Computed values

HSE06 gives tetragonal BaSe2S in P-421m, No. 113 a computed band gap of 1.92 eV.
r2SCAN+U gives CsEuFeO3 in Cmcm a computed band gap of 0.00 eV.
HSE06 predicts that monoclinic Zr2Pt2Te3Se5 in Pm, No. 6 (+1.6% uniaxial strain along [010]) has a computed band gap of 0.00 eV.
HSE12 predicts that orthorhombic K4Be4AsP3 in Imm2, No. 44 has a computed band gap of 1.90 eV.
PBEsol+DMFT predicts that TiTaSi2 in P2/m has a computed band gap of 0.00 eV.
r2SCAN gives PdPt5Ga2 in Pbam a computed band gap of 0.00 eV.
PBE0-1/3 predicts that triclinic C12H10CuN12 in P-1, No. 2 (+1.5% biaxial strain in the (001) plane, other dimensions held) has a computed band gap of 5.71 eV.
HSEsol predicts that a (101) thin film of V8Pt (about 11 Å thick ({310} on the underlying cubic axes), with Nb for the outermost V) has a computed band gap of 0.00 eV.